Q: What does r2SCAN+rVV10 give for amorphous Te57Ge23Sn14Si6 (remark: a learned potential made the glass)?
A: The density is 5.486 g/cm³, the Young's modulus is 24.977 GPa, the mean coordination is 2.916, the mean bond length is 2.779 Å and the formation energy is -0.023 eV/atom.

Q: What does r2SCAN+rVV10 give for the (211) surface plane of SrCaAu2As2 (space group Pnnm, #58)?
A: The surface ionization energy is 3.57 eV.

Task: estimate the r2SCAN + SOC result for electron transport in niobium dioxyfluoride (NbO2F) (space group Ima2, #46).
Answer: Seebeck coefficient at 900 K (doping 1e+18 per cm³) -701 μV/K, Seebeck coefficient at 900 K (doping 1e+19 per cm³) -502 μV/K, Seebeck coefficient at 900 K (doping 1e+20 per cm³) -304 μV/K and Seebeck coefficient at 900 K (doping 1e+21 per cm³) -117 μV/K

Q: What does HSEsol give for InGaN2 (space group P-4m2)?
A: The net magnetic moment is 0.00 μB/atom.

Q: What does r2SCAN+U give for Sr3CuMnO6 (space group C2/c, #15)?
A: The energy above hull is 12 meV/atom and the density is 5.46 g/cm³.

Task: estimate the r2SCAN result for rock salt calcium polonide (temperature: 300).
Answer: lattice thermal conductivity in its best direction at 300 K by the Boltzmann equation in r2SCAN 7.99 W/(m K), mean lattice thermal conductivity with one isotope of each element at 300 K by the Boltzmann equation in r2SCAN 8.01 W/(m K), share of the heat-carrying phonons' scattering that is by four-phonon collisions at 300 K by the Boltzmann equation in r2SCAN 19.7 %, free path beyond which half of the heat is carried at 300 K by the Boltzmann equation in r2SCAN 71.4 nm, lattice thermal conductivity along a at 300 K by the Boltzmann equation in r2SCAN 7.99 W/(m K) and lattice thermal conductivity along b at 300 K by the Boltzmann equation in r2SCAN 7.99 W/(m K)

Task: estimate the r2SCAN+rVV10 result for the orthorhombic platinum silicide (011)/cubic lithium(110) interface.
Answer: work of separation 2.28 J/m², shortest distance across 2.47 Å and contact potential 1.75 eV

Task: estimate the r2SCAN+rVV10 result for CuHTe (space group P-1, #2).
Answer: absorption of a small sphere in water (400 to 700 nm) 19 μm²/μm³ and absorption of a small sphere in water (700 to 1350 nm) 13 μm²/μm³

Task: estimate the HSE06 + SOC result for holes in tetragonal LaOF (space group P4/nmm).
Answer: highest power factor over relaxation time (300 K) 36 ×10¹⁰ W/(m K² s), highest power factor over relaxation time (600 K) 56 ×10¹⁰ W/(m K² s) and highest power factor over relaxation time (900 K) 61 ×10¹⁰ W/(m K² s)

Task: estimate the HSE06 + SOC result for electron transport in Y5ScN6 (space group C2/m, #12).
Answer: highest power factor over relaxation time (300 K) 9.5 ×10¹⁰ W/(m K² s), highest power factor over relaxation time (600 K) 26 ×10¹⁰ W/(m K² s) and highest power factor over relaxation time (900 K) 46 ×10¹⁰ W/(m K² s)

Task: estimate the rVV10 result for Pt3TeS5 (space group Cm, #8) (under uniaxial strain of -1.5% in the [010] direction).
Answer: density of states within about 0.2 eV of the Fermi level 0.112 states/eV per atom, energy relative to the unstrained cell 1.852 meV/atom and uniaxial stress, positive in tension -1.904 GPa

Task: estimate the r2SCAN+rVV10 result for Li2Tl2GeTe4 (space group Fmm2).
Answer: field gradient Vzz (Li) -0.033 ×10²¹ V/m², field gradient's asymmetry (Li) 0.72, quadrupole coupling size (Li) 0.032 MHz, highest NQR line (Li) 0.017 MHz, field gradient Vzz (Tl) -5.73 ×10²¹ V/m² and field gradient's asymmetry (Tl) 0.57

Task: estimate the WC result for SrAu2GeS2Se2 (space group P1, #1).
Answer: hole mass (harmonic mean over directions) 0.807 m_e

Q: What does r2SCAN + SOC give for In4S3 (space group Pnnm, #58) (remark: The undoped crystal's own electrons and holes change the coefficient by 10 μV/K or more up to 10¹⁸ per cm³ at 900 K, and the second set's often at heavier doping and lower temperature too. Those values hang on the gap, and on giving electrons and holes the same relaxation time. r2SCAN usually makes a gap too narrow. HSE06 gives these bands a gap of 1.03 eV)?
A: The undoped Seebeck coefficient with scattering by density of states (600 K) is -493 μV/K and the undoped Seebeck coefficient with scattering by density of states (900 K) is -387 μV/K.

Task: estimate the r2SCAN+rVV10 result for HfS2Cl2 (space group C2/m, #12).
Answer: layer electron affinity 4.21 eV, layer thickness between outermost nuclei 3.97 Å, layer spacing in the crystal 6.14 Å and shortest contact between layers 3.43 Å

Q: What does r2SCAN give for Ag6Zn3In (space group P2_1/m, #11)?
A: The resistivity times mean free path along worst axis is 13.0 ×10⁻¹⁶ Ω m².

Task: estimate the r2SCAN result for SrScPt2Cu (space group I-4m2, #119).
Answer: resistivity times mean free path along worst axis 23.2 ×10⁻¹⁶ Ω m²

Q: What does r2SCAN give for La3Pd3Ga8 (space group Immm)?
A: The states at the Fermi level per eV per atom of its element (La 5d) is 0.76, the states at the Fermi level per eV per atom of its element (La 4f) is 0.054, the states at the Fermi level per eV per atom of its element (Pd 4d) is 0.22, the states at the Fermi level per eV per atom of its element (Ga 4s) is 0.047 and the states at the Fermi level per eV per atom of its element (Ga 4p) is 0.24.

Q: What does PBEsol give for MnMo4 (space group R-3m) (remark: not the ground state)?
A: The transverse speed of sound in a polycrystal is 3.319 km/s and the elastic Debye temperature is 452.0 K.

Q: What does r2SCAN give for SrAgAu2Ge (space group Imm2, #44)?
A: The field gradient Vzz (Sr) is -0.08 ×10²¹ V/m², the quadrupole coupling size (Sr) is 0.583 MHz, the highest NQR line (Sr) is 0.097 MHz and the field gradient Vzz (Ag) is 5.02 ×10²¹ V/m².

Q: What does HSE06 give for Ba4Sr3MgGe4 (space group Pm, #6) (at the lattice parameters of Ba4Sr3MgSi4)?
A: The mean distance to the nearest neighbour is 3.212 Å and the mean distance from the Ge site to its first shell of neighbours is 3.352 Å.

Q: What does r2SCAN give for YAgO2 (space group P6_3/mmc, #194)?
A: The elastic constant (C11) is 179 GPa, the elastic constant (C12) is 62.8 GPa, the elastic constant (C13) is 78.7 GPa, the elastic constant (C33) is 265 GPa and the elastic constant (C44) is 9.2 GPa.

Task: estimate the r2SCAN+rVV10 result for the (310) surface plane of pentafluorophenylsilver (AgC6F5) (space group Cmcm, #63) (terminated by F (out of C2F2) over F (out of C2F2), C, CF (out of C2F), F, C (out of C2F), F, C2F (out of C2F2), C, 2 Ag, C, C2F (out of C2F2) and C, from the bulk band edges).
Answer: surface ionization energy 6.60 eV

Q: What does r2SCAN give for Ba8Ag2In (space group C2/m, #12)?
A: The energy above hull is 83 meV/atom, the cohesive energy is 2.36 eV/atom and the density is 4.63 g/cm³.

Task: estimate the r2SCAN result for Sc2IrGe2 (space group C2/m, #12).
Answer: resistivity times mean free path along worst axis 34.8 ×10⁻¹⁶ Ω m²

Task: estimate the PBEsol+DMFT at 600 K with a fixed double counting, paramagnetic result for YMnB (space group P4/nmm, #129).
Answer: paramagnet's gap by DMFT 0.0 eV, mass enhancement by DMFT 2.10, electronic heat capacity coefficient γ by DMFT, per formula unit 23.3 mJ/(mol K²), largest instantaneous local moment along one axis by DMFT 2.23 μB and paramagnet's largest lasting local moment along one axis by DMFT 1.20 μB

Q: What does HSE06 give for Al on Si's site next to Sn on Si's site in diamond cubic Si (space group Fd-3m) (remark: Al_Si–Sn_Si(0) may not be converged)?
A: The binding energy (positive if they attract) (Al_Si(-1) + Sn_Si(0) + h⁺ → Al_Si–Sn_Si(0)) is 0.17 eV.

Task: estimate the r2SCAN result for Na4HgTl3 (space group P-4m2, #115).
Answer: states at the Fermi level per eV per atom of its element (Hg 5d) 0.012, states at the Fermi level per eV per atom of its element (Tl 6s) 0.020 and states at the Fermi level per eV per atom of its element (Tl 6p) 0.49

Q: What does PBEsol give for the (110) surface plane of Cr3RhN (space group Pm-3m, #221)?
A: The work function is 3.77 eV.

Q: What does r2SCAN give for Hf2Pd9Te (space group P4/mmm, #123)?
A: The mean Bader basin volume (Hf) is 12.3 Å³, the mean Bader basin volume (Pd) is 16.6 Å³ and the mean Bader basin volume (Te) is 20.5 Å³.

Task: estimate the r2SCAN+U result for Al3VO6 (space group R3, #146).
Answer: net magnetic moment 0.00 μB/atom

Task: estimate the r2SCAN result for Zr3NiIr2InGa2 (space group Amm2).
Answer: states at the Fermi level 0.43 per eV per atom